{"formula": "orthorhombic ScTi5Ru6", "sg": "#71", "xc": "DFT (r2SCAN)", "principal EFG component V_zz at the Sc site [×10²¹ V/m²]": 0.23, "asymmetry parameter η of the Sc EFG tensor": 0.85, "Sc NQCC (absolute value) [MHz]": 1.21, "Sc NQR frequency ν_NQR (highest line) [MHz]": 0.240}
{"formula": "triclinic C13H14FeO5", "sg": "#2", "xc": "r2SCAN+rVV10", "principal EFG component V_zz at the Fe site [×10²¹ V/m²]": -7.33, "asymmetry parameter η of the Fe EFG tensor": 0.56}
{"formula": "orthorhombic CdPt3O6", "sg": "#65", "xc": "DFT (r2SCAN)", "principal EFG component V_zz at the Cd site [×10²¹ V/m²]": -10.1, "asymmetry parameter η of the Cd EFG tensor": 0.85}
{"formula": "HfPd2Zn", "sg": "Pmmn", "xc": "DFT (r2SCAN)", "principal EFG component V_zz at the Hf site [×10²¹ V/m²]": 4.16, "asymmetry parameter η of the Hf EFG tensor": 0.47, "Hf NQCC (absolute value) [MHz]": 339, "Hf NQR frequency ν_NQR (highest line) [MHz]": 71.0, "principal EFG component V_zz at the Pd site [×10²¹ V/m²]": 2.36, "asymmetry parameter η of the Pd EFG tensor": 0.82}
{"formula": "NiCuBi2", "sg": "P-3m1", "xc": "DFT (r2SCAN)", "principal EFG component V_zz at the Ni site [×10²¹ V/m²]": -2.08, "asymmetry parameter η of the Ni EFG tensor": 0.00, "Ni NQCC (absolute value) [MHz]": 8.16, "Ni NQR frequency ν_NQR (highest line) [MHz]": 4.08, "principal EFG component V_zz at the Cu site [×10²¹ V/m²]": -4.12, "asymmetry parameter η of the Cu EFG tensor": 0.00}
{"formula": "tetragonal Ca4AuZn2", "sg": "#139", "xc": "DFT (r2SCAN)", "principal EFG component V_zz at the Ca site [×10²¹ V/m²]": 2.30, "Ca NQCC (absolute value) [MHz]": 2.27, "Ca NQR frequency ν_NQR (highest line) [MHz]": 0.486, "principal EFG component V_zz at the Zn site [×10²¹ V/m²]": -0.96, "asymmetry parameter η of the Zn EFG tensor": 0.93}
{"formula": "hexagonal Ba2Ag2SbP", "sg": "#187", "xc": "r2SCAN+rVV10", "principal EFG component V_zz at the Ba site [×10²¹ V/m²]": -0.97, "asymmetry parameter η of the Ba EFG tensor": 0.00, "Ba NQCC (absolute value) [MHz]": 5.51, "Ba NQR frequency ν_NQR (highest line) [MHz]": 2.76, "principal EFG component V_zz at the Sb site [×10²¹ V/m²]": -9.52, "asymmetry parameter η of the Sb EFG tensor": 0.00}
{"formula": "anticotunnite rubidium sulfide", "xc": "r2SCAN+rVV10", "principal EFG component V_zz at the S site [×10²¹ V/m²]": 0.78, "asymmetry parameter η of the S EFG tensor": 0.78, "S NQCC (absolute value) [MHz]": 1.31, "S NQR frequency ν_NQR (highest line) [MHz]": 0.720}